Calculated properties

Cs2PbC14Bi6 (space group P-3) was studied in r2SCAN+rVV10, where its unit-cell volume equals 494.0 Å³, its number of atoms in the cell equals 23 and its volume per atom equals 21.48 Å³.

Y2AlN3 (space group P-3m1) was studied in MACE-MPA-0 (machine-learned potential), where its unit-cell volume (6 atoms) equals 75.83 Å³ and its volume per atom equals 12.64 Å³.

ScInN2 (space group Cm) was studied in PBE, where its unit-cell volume equals 244.4 Å³ and its number of formula units Z equals 4.

monoclinic NiWO4 was studied in HSEsol (remark: not the ground state), where its unit-cell volume (12 atoms) equals 124.6 Å³.

Within MACE-MPA-0 (machine-learned potential), CsPd2O3 (space group R-3m) is found to have a unit-cell volume (hexagonal axes, Z = 6) of 699.3 Å³.

Within PET-OMat-S (machine-learned potential), Hf2ZrCN2 (space group I4mm) is found to have a unit-cell volume (Z = 2) of 145.5 Å³.

Within r2SCAN+rVV10, NaNi2F6 (space group C2) is found to have a unit-cell volume of 213.3 Å³ and a number of atoms in the cell of 18.

Within r²SCAN, La3RuZn2 (space group P4/mmm) is found to have a unit-cell volume (6 atoms) of 151.2 Å³.

Within MACE-MPA-0 (machine-learned potential), BiSbSeTe2 (space group Imm2) is found to have a unit-cell volume (20 atoms) of 634.0 Å³.

Ba3C (space group Cmme) was studied in r²SCAN, where its unit-cell volume equals 669.1 Å³, its number of formula units Z equals 4 and its volume per atom equals 41.82 Å³.

Within PBEsol, BaPd2Ga (space group P6_3/mmc) is found to have a unit-cell volume (Z = 2) of 183.0 Å³.

BaYIn2 (space group P4/mmm) was studied in r2SCAN+SOC, where its unit-cell volume equals 127.8 Å³ and its number of atoms in the cell equals 4.

Within r2SCAN+rVV10, Ba3Sn2As4 (space group P2_1/c) is found to have a unit-cell volume of 1181 Å³ and a number of formula units Z of 4.

Na2ReP2 (space group Ibam) was studied in r2SCAN+rVV10, where its unit-cell volume equals 433.0 Å³ and its number of formula units Z equals 4.

Within PBE, CsY(SeO3)2 (space group P6_3mc) is found to have a unit-cell volume of 442.6 Å³ and a number of atoms in the cell of 20.

Sr3LaSi8 (space group R32) was studied in PBEsol, where its unit-cell volume (hexagonal axes) equals 819.5 Å³ and its number of atoms in the cell equals 36.

TaNbRu2Cu4 (space group Pmm2) was studied in MACE-MPA-0 (machine-learned potential), where its unit-cell volume equals 111.0 Å³ and its number of formula units Z equals 1.

cubic BAs (space group F-43m) was studied in r²SCAN, where its unit-cell volume (8 atoms) equals 109.7 Å³ and its volume per atom equals 13.71 Å³.

tetragonal spinel Mn3O4 was studied in r2SCAN+U, where its unit-cell volume equals 316.7 Å³ and its number of atoms in the cell equals 28.

Within PBE, LuMnSi (space group Pnma) is found to have a unit-cell volume of 208.4 Å³ and a number of atoms in the cell of 12.

Within PET-OMAD-S (machine-learned potential), β-LiAl (space group Fd-3m) is found to have a unit-cell volume of 252.2 Å³ and a number of formula units Z of 8.

Within SCAN, rock-salt YSe is found to have a unit-cell volume (Z = 4) of 190.2 Å³ and a volume per atom of 23.77 Å³.

Within r2SCAN+rVV10, rock-salt LaS (space group Fm-3m) is found to have a unit-cell volume (Z = 4) of 201.8 Å³.

Within r²SCAN, RuW2Se4 (space group P-1) is found to have a unit-cell volume (Z = 2) of 304.5 Å³ and a volume per atom of 21.75 Å³.

Within SCAN, ZrTaRu2 (space group Fm-3m) is found to have a unit-cell volume of 260.0 Å³, a number of atoms in the cell of 16 and a volume per atom of 16.25 Å³.

Within PBE+U, Ba3MnTaO7 (space group Aea2) is found to have a unit-cell volume (48 atoms) of 737.3 Å³.

Mg4CdZnO6 (space group C2/m) was studied in HSE06, where its unit-cell volume equals 240.4 Å³, its number of atoms in the cell equals 24 and its volume per atom equals 10.02 Å³.

Zr3NiPd2Al3 (space group P-62m) was studied in r²SCAN, where its unit-cell volume equals 153.7 Å³ and its number of atoms in the cell equals 9.

Ni2SbTe (space group P-6m2) was studied in r²SCAN, where its unit-cell volume (Z = 1) equals 70.84 Å³.

SnSiC (space group P-3m1) was studied in HSE06, where its unit-cell volume equals 105.9 Å³ and its number of formula units Z equals 2.

Within r2SCAN+U, CaLaFeO4 (space group Cmc21) is found to have a unit-cell volume (Z = 4) of 367.9 Å³.

LuSbSe3 (space group Pnma) was studied in r2SCAN+rVV10, where its unit-cell volume equals 503.4 Å³, its number of atoms in the cell equals 20 and its volume per atom equals 25.17 Å³.